Computed values

| Crystal | Space group | Method | Volume [Å³/atom] |
|---|---|---|---|
| K3Al2H9 | P63/mmc | r2SCAN | 14.0 |